## Y3Ag2Ge4 [C2/m]
r²SCAN results
volume of the unit cell: 382.0 Å³
number of formula units Z: 2
volume per atom: 21.22 Å³

## Cl$_{6}$CoV [R3]
r²SCAN+U results
unit cell volume (hexagonal axes): 580.6 Å³
number of formula units Z: 3

## Ca4CdO5 [R-3m]
HSE06 results
unit-cell volume (hexagonal axes): 408.3 Å³
number of atoms in the cell: 30

## MgPb$_{3}$S$_{5}$Sn [R3m]
PBEsol results
conventional cell volume (hexagonal axes, 30 atoms): 709.9 Å³
volume per atom: 23.66 Å³

## AlGa$_{5}$N$_{3}$Sb$_{3}$ [Cm]
PBEsol results
cell volume (24 atoms): 422.4 Å³

## Ti12Zn3Sn [Im-3m]
MACE-MPA-0 (machine-learned potential) results
volume of the unit cell (32 atoms): 533.5 Å³

## GdSiZn [P6$_{3}$/mmc]
r²SCAN results
volume of the unit cell: 119.8 Å³
number of formula units Z: 2

## YScF6 [Fm-3m]
PBEsol results
volume of the unit cell: 583.1 Å³
number of formula units Z: 4
volume per atom: 18.22 Å³

## AuS$_{2}$Y [P2/m]
SevenNet-l3i5 (machine-learned potential) results
cell volume V (Z = 2): 194.2 Å³

## HgMgSe$_{2}$ [P$\bar{4}$m2]
PET-OMAD-S (machine-learned potential) results
volume of the conventional unit cell: 109.6 Å³
number of atoms in the cell: 4
volume per atom: 27.40 Å³

## InLa$_{2}$O$_{2}$ [I4/mmm]
r²SCAN results
conventional cell volume: 242.1 Å³
number of atoms in the cell: 10

## FGaO [P4$_{1}$2$_{1}$2]
r²SCAN results
unit cell volume (Z = 4): 133.8 Å³
volume per atom: 11.15 Å³

## Ni$_{2}$Ta$_{3}$W [Fmm2]
EAM (force field) results
unit-cell volume (Z = 4): 360.9 Å³
volume per atom: 15.04 Å³

## WNbSi4 [P4/nmm]
PBEsol results
cell volume (12 atoms): 166.6 Å³

## BaMgTe$_{2}$ [Fdd2]
HSE06 results
volume of the conventional unit cell (32 atoms): 1217 Å³

## AgAuCl$_{6}$Tc [R3]
rVV10 results
volume of the conventional unit cell (hexagonal axes): 615.1 Å³
number of atoms in the cell: 27